{"compound": "crystalline W3TaC4 on amorphous Al2O3 with 4.5 O/nm² between them", "method": "r²SCAN with HSE06 band edges", "remark": "a learned potential made the glass; doubtful", "p-type Schottky barrier [eV]": 4.071}